Calculated properties

| crystal | space group | theory | work of adhesion to Cu(111) by r2SCAN [J/m²] |
|---|---|---|---|
| N4Sc3Ti | Cmmm | r²SCAN | 1.27 |